Calculated properties

* Pd2NiPtGe4 (Pm): GGA-PBEsol volume of the conventional unit cell 122.2 Å³, number of atoms in the cell 8
* Al2GeSe (I-42d, No. 122): r2SCAN+rVV10 unit cell volume (16 atoms) 375.2 Å³, volume per atom 23.45 Å³
* BaSr4O5 (C2/m): HSEsol unit cell volume (20 atoms) 347.6 Å³
* RuO(NO3)2 (Immm, No. 71): r2SCAN+rVV10 volume of the conventional unit cell 274.4 Å³, number of atoms in the cell 20
* KHgBr3 (Pm-3m): GGA-PBEsol volume of the unit cell (Z = 1) 167.1 Å³
* Sn7Ge6Si3 (Pm): DFT-LDA conventional cell volume 413.1 Å³, number of atoms in the cell 16, volume per atom 25.82 Å³
* GaAl2P2As (P3m1, No. 156): GGA-PBE volume of the unit cell 131.0 Å³, number of formula units Z 1, volume per atom 21.84 Å³
* Ni9PdSn2 (P4/mmm): GGA-PBEsol cell volume V 145.5 Å³, number of atoms in the cell 12
* Y2Cu2O5 (Pnma, No. 62): r2SCAN+U unit-cell volume (36 atoms) 496.1 Å³, volume per atom 13.78 Å³
* Ba3ScTe5 (P63/mcm, No. 193): r2SCAN+rVV10 volume of the conventional unit cell (Z = 2) 615.8 Å³
* RbNa2UCl6 (R3, No. 146): r2SCAN+U cell volume V (hexagonal axes, Z = 3) 898.5 Å³
* InTe (P63/mmc, No. 194): vdW-DF3-opt2 unit cell volume 287.7 Å³, number of formula units Z 4
* MgAgZn2Te4 (Ama2, No. 40): SOGGA unit cell volume 940.0 Å³, number of formula units Z 4
* HgS (P42/mnm, No. 136): Stillinger-Weber (force field) unit cell volume (8 atoms) 216.8 Å³, volume per atom 27.10 Å³
* NaBiS2 (R-3m, No. 166): r2SCAN meta-GGA volume of the unit cell (hexagonal axes) 286.8 Å³, number of formula units Z 3
* orthorhombic Co2C: GGA-PBE cell volume (Z = 2) 56.34 Å³, volume per atom 9.390 Å³